Computed values

TiHfGe2Si2 (space group F222) by CHGNet 0.3.0 (machine-learned potential) → unit-cell volume (24 atoms) 396.1 Å³
Sn6Te5Se (space group C2/m) by r2SCAN+SOC → volume of the unit cell 754.2 Å³, number of formula units Z 2
Zn2AgCu3Si2S8 (space group P1) by DFT-HSE06 → unit cell volume (16 atoms) 302.9 Å³, volume per atom 18.93 Å³
PtCs2I6 (space group Fm-3m) by DFT-r2SCAN → cell volume V (36 atoms) 1548 Å³
Au4NbTa (space group Cmmm) by r2SCAN+SOC → cell volume (12 atoms) 204.6 Å³, volume per atom 17.05 Å³
AlGaO3 (space group C2/c) by DFT-HSE06 → cell volume (40 atoms) 391.6 Å³
CuAsTe (space group Pnma) by DFT-HSE06 → conventional cell volume (12 atoms) 300.2 Å³, volume per atom 25.02 Å³
cubic Laves phase CuBe2 by DFT-PBEsol → cell volume (24 atoms) 209.6 Å³, volume per atom 8.735 Å³
Ir8PdPt (space group P4/m) by MACE-MPA-0 (machine-learned potential) → volume of the conventional unit cell (Z = 1) 144.9 Å³, volume per atom 14.49 Å³
Cs2HgNiCl6 (space group I4/mmm) by DFT-r2SCAN → unit cell volume (Z = 2) 539.8 Å³
GdAlTi15Ge15O48 (space group R3) by r2SCAN+U+rVV10 → unit-cell volume (hexagonal axes, Z = 3) 3214 Å³
Pa2CrSi2 (space group Pbam) by DFT-r2SCAN → volume of the conventional unit cell (Z = 2) 192.1 Å³, volume per atom 19.21 Å³
Cs2IrAgH6 (space group P-3m1) by DFT-r2SCAN → cell volume (10 atoms) 181.2 Å³
Bi3SbO7 (space group C2221) by DFT-r2SCAN → volume of the conventional unit cell 650.8 Å³, number of formula units Z 4
AuAgCd2 (space group Fm-3m) by SCAN → unit-cell volume 294.6 Å³, number of atoms in the cell 16
Ge4S3Se (space group R-3m) by DFT-PBEsol → volume of the conventional unit cell (hexagonal axes) 470.9 Å³, number of atoms in the cell 24
PtSiGe (space group Imma) by DFT-PBEsol → unit cell volume 407.7 Å³, number of atoms in the cell 24
Ga3ZnCa (space group I4mm) by DFT-r2SCAN → cell volume (Z = 2) 190.9 Å³
orthorhombic BaI2 (space group Pnma) by r2SCAN+rVV10 → unit cell volume (12 atoms) 500.9 Å³
CdTe by DFT (LDA) → volume of the unit cell 262.1 Å³, number of atoms in the cell 8
SnNbS2Se2 (space group P-3m1) by r2SCAN+rVV10 → unit cell volume 135.3 Å³, number of atoms in the cell 6
In6Sc11Cs2 (space group R-3m) by r2SCAN+rVV10 → unit cell volume (hexagonal axes, Z = 3) 1740 Å³
Ta2Zn3O8 (space group Cmce) by DFT-HSE06 → volume of the conventional unit cell (52 atoms) 638.9 Å³
HgGeH6 (space group Fm-3m) by DFT-PBEsol → conventional cell volume (Z = 4) 383.1 Å³
GeSe2 (space group P3121) by DFT-PBEsol → cell volume (9 atoms) 235.1 Å³
RaBaTe2 (space group P4/mmm) by HSEsol → cell volume (Z = 1) 150.4 Å³
orthorhombic perovskite AlScO3 by rigid-ion Morse (force field) → volume of the unit cell (Z = 4) 189.9 Å³, volume per atom 9.494 Å³
Hg4MgSe5 (space group I-4) by DFT-PBEsol → cell volume 565.5 Å³, number of atoms in the cell 20
ScBe4Te6 (space group P-3m1) by DFT-r2SCAN → unit cell volume 272.5 Å³, number of formula units Z 1, volume per atom 24.77 Å³
CrB-type VB by DFT-r2SCAN → unit cell volume 71.92 Å³, number of formula units Z 4
TlHg2SbTe4 (space group R-3m) by r2SCAN+rVV10 → unit-cell volume (hexagonal axes) 1641 Å³, number of atoms in the cell 48, volume per atom 34.19 Å³
Nb2Ti (space group P4/mmm) by DFT-PBE → unit-cell volume (6 atoms) 106.4 Å³